r2SCAN with HSE06 band edges run on ullmannite-type IrSbSe, As_Se finished: acceptor ionization energy (0/-) = 0.01 eV, (0/-) defect level below the bottom of the conduction band = 1.89 eV